Computed values

Compound & Symmetry & System & Functional & Curie-Weiss temperature by the force theorem [K] & Magnon bandwidth by the force theorem [meV] & Spin-wave stiffness by the force theorem [meV Å²] \\
\hline
Ni$_{11}$Zn & #12 & transition: Curie & PBE force theorem & 325 & 425 & 710 \\
ScFe$_6$Co$_6$ & #12 & transition: Curie & PBE force theorem & 1870 & 939 & 571 \\